First-principles data

| Formula | Space group | Functional | Result |
|---|---|---|---|
| AgAuSn8 | C222 | WC | unit cell volume 508.9 Å³; number of formula units Z 2 |
| Y2InGaN4 | Amm2 | DFT-PBEsol | unit cell volume 248.6 Å³; number of formula units Z 2; volume per atom 15.54 Å³ |
| K2MgNpTe4 | P2/m | r2SCAN+rVV10 | unit cell volume 273.4 Å³; number of atoms in the cell 8 |
| As5Ga2InY2 | I4mm | OFR2 | unit cell volume (Z = 2) 437.7 Å³ |
| Eu2IrH5 | I4mm | DFT-r2SCAN | unit cell volume 210.4 Å³; number of atoms in the cell 16 |
| Ba2CdH6 | Fm-3m | DFT-r2SCAN | unit cell volume 545.9 Å³; number of formula units Z 4 |
| La3GdO | Pm-3m | DFT-r2SCAN | unit cell volume 140.5 Å³; number of formula units Z 1 |
| Cd4Pb2S5Te | P3m1 | DFT-PBE | unit cell volume 364.3 Å³; number of formula units Z 1 |
| NaCuTiN2 | P-4m2 | PET-MAD-S 1.6 (machine-learned potential) | unit cell volume (Z = 1) 70.63 Å³ |
| AlMg2O8Sc3 | R-3m | DFT-r2SCAN | unit cell volume (hexagonal axes) 475.6 Å³; number of atoms in the cell 42 |
| ReSbV6 | Pm-3 | DFT-r2SCAN | unit cell volume 114.1 Å³; number of atoms in the cell 8 |
| K2O6TeTi | Fm-3m | MACE-MPA-0 (machine-learned potential) | unit cell volume (Z = 4) 495.6 Å³; volume per atom 12.39 Å³ |